Computed values

Compound; Theory; Remark; n-type Schottky barrier height [eV]; p-type Schottky barrier height [eV]
hexagonal Co(0001) on top of trigonal GaPO4(0001); r2SCAN+rVV10 with HSE06 band edges; this method failed a lab check: a barrier's change between two metals on one substrate; 2.27; 4.44